Simulation summary

r²SCAN predicts that CuIn2GeO6 (P21) has a unit cell volume of 688.8 Å³ and a number of formula units Z of 6. r²SCAN predicts that Sn3Al3Yb2 (Pmmm, orthorhombic) has a volume of the conventional unit cell (Z = 1) of 174.9 Å³. PBE predicts that ScLuO3 (P3m1) has a cell volume (Z = 1) of 60.94 Å³. PBEsol gives RhCuLaGe2 (I-4m2, tetragonal) a cell volume of 180.5 Å³ and a number of formula units Z of 2. PET-OMat-S (machine-learned potential) predicts that RuK2Cl3Br3 (R3m, rhombohedral) has a conventional cell volume (hexagonal axes, Z = 3) of 812.2 Å³ and a volume per atom of 30.08 Å³. PBEsol gives Hf4O7Te (Pmm2, orthorhombic) a unit cell volume (12 atoms) of 166.9 Å³. MACE-MPA-0+D3(BJ) (machine-learned potential) predicts that KSbO2 (C2/c, monoclinic) (remark: doubtful: it relaxed to a cell whose proportions differ from the given one's by over 8%) has a conventional cell volume of 292.4 Å³ and a number of atoms in the cell of 16. PET-OMat-S (machine-learned potential) gives CdHgPtGd (F-43m, cubic) a unit cell volume (16 atoms) of 350.7 Å³.